DFT results

IrPdCuGa (F-43m), biaxial ε_∥ = +1%, (001) plane / SOGGA / lowest Γ-point phonon frequency excluding acoustic modes (imaginary reported as negative): 146.2 cm⁻¹
LaRh2P2 (P4/nmm) / r2SCAN / E_f: -1.23 eV per atom
Gd3AlO6 (Cmc2_1), at 300 kelvin / r2SCAN / median mean free path Λ of thermal energy carriers: 59 nm / thermal-conductivity-weighted median phonon group velocity: 2.8 km s⁻¹ / median lifetime of heat-carrying phonons: 18 ps
Ni3MnO6 (R3) / r2SCAN+U / V/N: 9.3 A^3/atom
CsRb3Zn2Pb2 (Pm) / r2SCAN shifted to the HSE06 gap + spin-orbit coupling / theoretical offset of the absorption onset above the band gap: 0.37 eV / photon energy at which the direct absorption coefficient reaches 10 μm⁻¹: 1.26 eV / direct optical absorption coefficient α at λ = 589 nm: 60 per μm / photovoltaic efficiency limit of a 0.5 μm film from direct optical transitions: 11.9 %
Cs3GdO3 (C2/m) / r2SCAN+rVV10 / maximum integrated spin magnetization within an atomic sphere: 6.77 μ_B
Ti2MoGe2Si4 (C222), +1.5% biaxial strain in the (100) plane, other dimensions held / PET-OMAD-S (machine-learned potential) / energy relative to the unstrained structure: 7.183 meV/atom / direction-averaged in-plane stress σ_ip (positive for tension): 5.289 GPa
tetragonal AuI (001) on top of cubic InP (100) / r2SCAN+rVV10 / work of separation W_sep: 0.345 J m⁻² / shortest nearest-neighbour distance across the interface: 3.32 Å / dipole potential step across the interface: -0.788 eV
Gd2Co2Br (P-6m2) / r2SCAN / saturation magnetization: 1.33 T / P(E_F): 50 %
MgPd5 (R32), Au substituting for Pd (next to 2 Mg and 10 Pd), 1 out of 20 / r2SCAN-L / density of states N(E) averaged over approximately E_F ± 0.4 eV: 1.191 states/eV per atom
Sc2Pd9Au (P4/mmm) / r2SCAN / unscreened Drude plasma energy: 3.68 eV / minimum unscreened plasma energy over polarizations: 2.89 eV / first (lowest) plasmon energy: 8.73 eV / solar absorptance at zero transmittance: 40 % / luminous transmittance of a 10 nm thick film: 16 % / width of the hyperbolic frequency range: 0.00 eV
Ga3AlO6 (R-3) / r2SCAN / bulk modulus B_0: 240 GPa
LaNi4Zn2 (I4/mmm) / r2SCAN / absorptive part of the interband relative permittivity at 0.5 eV: 69 / absorptive part of the interband relative permittivity at 0.75 eV: 46 / absorptive part of the interband relative permittivity at 1 eV: 52 / absorptive part of the interband relative permittivity at 1.25 eV: 46 / absorptive part of the interband relative permittivity at 1.5 eV: 34 / absorptive part of the interband relative permittivity at 2 eV: 20
Ba4PtTi3O12 (P3m1) / r2SCAN / hole effective mass in the ab plane: 5.1 mₑ
Sc3CoZn2 (P4/mmm) / r2SCAN / saturation magnetization: 0.045 T / P(E_F): 11 %
Na12Co4TaO4(CO3)4(PO4)3 (P1) / r2SCAN+U / largest atomic magnetic moment: 2.61 μ_B / saturation magnetization: 0.00 T / energy gain of the FM state over the most stable alternative spin configuration: -3 meV per magnetic atom
chalcopyrite InGaP2 / r2SCAN shifted to the HSE06 gap / long-wavelength refractive index: 3.01 / optical permittivity ε_opt: 9.08 / refractive index n (λ = 589 nm): 3.44 / birefringence in the long-wavelength limit: 0.021 / birefringence at 589 nm: 0.020 / photon energy at which the direct absorption coefficient reaches 1 μm⁻¹: 2.02 eV
NaZnMoO4(OH) (Pnma) / r2SCAN / conduction-band effective mass: 2.50 mₑ
zinc-blende AlAs, migration of the N interstitial, singly negative / r2SCAN / migration barrier in all three dimensions: 1.60 eV
Li3TlTiS4 (P-43m), S vacancy / DD-RSH-CAM (remark: further charges may be stable) / (+/2+) level relative to the valence band maximum: 0.72 eV / (+/2+) level's depth below the conduction band minimum: 3.88 eV / (0/+) level relative to the valence band maximum: 3.61 eV / (0/+) level's depth below the conduction band minimum: 0.99 eV
SrRuSn3 (I4mm) / r2SCAN / plasma energy ħω_p: 3.63 eV / rms electron group velocity at E_F: 4.04 ×10⁵ m/s / ρλ: 16.7 ×10⁻¹⁶ Ω m² / min. plasma freq.: 3.53 eV / maximum plasma frequency: 3.83 eV / best-axis ρλ: 16.2 ×10⁻¹⁶ Ω m²
PbC12N4H10Br2 (P-1) / r2SCAN+rVV10 / principal EFG component V_zz at the Pb site: 5.17 ×10²¹ V/m² / η_Q(Pb): 0.28 / principal EFG component V_zz at the Br site: -8.87 ×10²¹ V/m² / η_Q(Br): 0.54 / size of the Br NMR quadrupolar coupling C_Q: 66.2 MHz / highest pure quadrupole resonance frequency of bromine: 34.7 MHz
Sr4SbPO (I4mm), electrons / HSE06 + spin-orbit coupling / maximum power factor divided by relaxation time at 300 K: 2.6 ×10¹⁰ W/(m K² s) / maximum power factor divided by relaxation time at 600 K: 7.1 ×10¹⁰ W/(m K² s) / maximum power factor divided by relaxation time at 900 K: 13 ×10¹⁰ W/(m K² s)
Tm6SeO12 (R-3) / r2SCAN (remark: 4f levels left out) / E_hull: 0.0 meV/atom / density ρ: 9.00 g/cc